DFT results

With DFT (r2SCAN), we obtain for trigonal Cs3 F9 K1 Mg2 in P-3m1, no. 164 a worst-axis ρ0λ of 113 ×10⁻¹⁶ Ω m² and a spin polarization of the current of -100 %.

Calculations on tetragonal Mg1 Pd5 Sc4 in P4/mmm, no. 123 with DFT (r2SCAN) yield a worst-axis ρ0λ of 12.8 ×10⁻¹⁶ Ω m².